According to r²SCAN, Ti₄RhIr [No. 123] has a C11 of 329 GPa, a C12 of 114 GPa, a C13 of 128 GPa, a C33 of 261 GPa, a C44 of 113 GPa and a C66 of 95.6 GPa.